Computed values

crystal & space group & method & result \\
\hline
hexagonal Ca$_{3}$Pt$_{2}$In$_{3}$ & P$\bar{6}$2m & r2SCAN+SOC & unit-cell volume (Z = 1) 195.8 Å³ \\
cubic CaAg$_{2}$In & Fm$\bar{3}$m & r²SCAN & unit-cell volume (16 atoms) 343.2 Å³; volume per atom 21.45 Å³ \\